Computed values

Crystal  Symmetry  Theory  Result
InCuSSe  I212121  optB88-vdW  unit cell volume 382.2 Å³; number of formula units Z 4
Sn2Co2Si  P-3m1  WC  unit cell volume (5 atoms) 84.90 Å³; volume per atom 16.98 Å³
Pb2OsZr6  Cmcm  r²SCAN  unit cell volume (36 atoms) 789.5 Å³
Sr2Ca2Zn2Bi3As  Cm  BEEF-vdW  cell volume 622.2 Å³; number of atoms in the cell 20
Al4PAsBiSb  Pm  PET-MAD-S 1.6 (machine-learned potential)  unit cell volume 416.8 Å³; number of formula units Z 2
Au2CaSrAs2  P-3m1  r²SCAN+rVV10  volume of the unit cell 138.7 Å³; number of formula units Z 1
orthorhombic FeLaO3  Pnma  optB88-vdW  conventional cell volume 232.2 Å³; number of formula units Z 4
SiC  Amm2  LDA  unit cell volume (Z = 8) 168.5 Å³
Be3(SO4)2Cl2  I-4  HSE  cell volume (60 atoms) 835.2 Å³; volume per atom 13.92 Å³
In2PN  Pmc21  MACE-MPA-0+D3(BJ) (machine-learned potential)  cell volume 158.9 Å³; number of atoms in the cell 8; volume per atom 19.86 Å³
Mg2PtCu  P4/mmm  GGA-PBEsol  conventional cell volume (Z = 1) 60.98 Å³; volume per atom 15.24 Å³
thortveitite-type Sc2Si2O7  -  HSE  cell volume V 252.7 Å³; number of formula units Z 2; volume per atom 11.49 Å³
Ni3TlRbS4  Cmmm  r²SCAN+rVV10  unit-cell volume 751.0 Å³; number of atoms in the cell 36; volume per atom 20.86 Å³
AgBr  F-43m  GFN1-xTB (tight binding)  volume of the conventional unit cell 253.0 Å³; number of formula units Z 4
Mn2HfO4  P4122  PBE+U  cell volume V (28 atoms) 364.8 Å³
CaTe2O5  P21/c  GGA-PBEsol  unit cell volume 535.7 Å³; number of atoms in the cell 32